Calculated properties

FeIr3 (Pm-3m), dilute Cu solute by r2SCAN (remark: it replaces Ir) -> E_sol at the solubility limit 0.27 eV, relaxation volume ΔV_rel -2.0 Å³ per solute atom